DFT results

DFT-r2SCAN gives Ce3Pt8Au [R3m] a formation energy of -1.00 eV/atom.
DFT-HSE06 predicts that HfPdAl2 [P4/mmm] has a formation energy of -0.67 eV/atom.
r2SCAN+rVV10 predicts that Bi2AlO5 [P4/mmm] has a formation energy of -1.61 eV/atom.
DFT-r2SCAN predicts that ordered Tl2PtSTe0.5Se0.5 [Cm] has a formation energy of -0.42 eV/atom.
DFT-PBEsol gives Hf6ZrTiO2 [P4/mmm] a formation energy of -1.09 eV/atom.
r2SCAN+rVV10 gives NOF [Pnma] a formation energy of -0.50 eV/atom.
r2SCAN+rVV10 gives YInTe2 [Pmmn] a formation energy of -1.10 eV/atom.
r2SCAN+rVV10+SOC predicts that La3Ga4 [Immm] (remark: doubtful: it includes the strain energy of another functional's geometry) has a formation energy of -0.75 eV/atom.
WC gives CoAu5 [Cmmm] (remark: not the ground state; doubtful: it includes the strain energy of another functional's geometry) a formation energy of 0.16 eV/atom.
DFT-r2SCAN predicts that Cs4Pa3UO12 [Im-3m] has a formation energy of -3.25 eV/atom.
BLYP gives LaLuNSeF [C2/m] (remark: doubtful: it includes the strain energy of another functional's geometry) a formation energy of -2.39 eV/atom.
r2SCAN+U+rVV10 gives FeRu2(CO)6Cl6·8H2O [P-1] a formation energy of -1.02 eV/atom.
SevenNet-l3i5 (machine-learned potential) gives KInI3 [R-3] a formation energy of -1.01 eV/atom.
SCAN gives Sr4NiPtCu2P4 [Imm2] (remark: doubtful: it includes the strain energy of another functional's geometry) a formation energy of -1.03 eV/atom.
DFT-r2SCAN predicts that SrPb3S4 [R-3m] has a formation energy of -1.13 eV/atom.
r2SCAN+rVV10 gives Li3PaI2Cl6 [C2/m] a formation energy of -1.86 eV/atom.
MS2 gives CaHgSe2 [R-3m] (remark: doubtful: it includes the strain energy of another functional's geometry) a formation energy of -1.03 eV/atom.
DFT-r2SCAN predicts that HfNb2Ga [Cmcm] has a formation energy of -0.32 eV/atom.
DFT-HSE06 gives Ta3WSe6 [R3] (remark: doubtful: it includes the strain energy of another functional's geometry) a formation energy of -0.49 eV/atom.
DFT (LDA) gives Na3WO4 [I-42m] (remark: doubtful: it includes the strain energy of another functional's geometry) a formation energy of -2.10 eV/atom.
DFT-r2SCAN gives Nb2SeSBr2 [Imm2] a formation energy of -1.18 eV/atom.
DFT-r2SCAN predicts that BaAgBr6 [R-3m] has a formation energy of -1.10 eV/atom.
DFT-r2SCAN gives YCdIn [P63mc] a formation energy of -0.56 eV/atom.
DFT-PBEsol gives Ba4Bi3HgO12 [R-3c] a formation energy of -1.77 eV/atom.
DFT-r2SCAN predicts that SnGeC [C2/m] has a formation energy of 0.07 eV/atom.
DFT-r2SCAN gives NiAuSn6 [R-3] a formation energy of 0.02 eV/atom.
r2SCAN+SOC gives Mg3Cd2HgSe6 [P3m1] a formation energy of -1.03 eV/atom.
DFT-r2SCAN predicts that KPuO3Cl [P21/m] has a formation energy of -2.53 eV/atom.
DFT-r2SCAN gives Ag2Zn3Ga2 [C2/m] a formation energy of 0.05 eV/atom.
DFT-r2SCAN predicts that Fe3Rh4Ir2 [C2/m] has a formation energy of -0.08 eV/atom.
r2SCAN+rVV10 gives C16H11NOS [Cc] a formation energy of -0.01 eV/atom.
r2SCAN+rVV10 predicts that α-CuV2O6 has a formation energy of -2.16 eV/atom.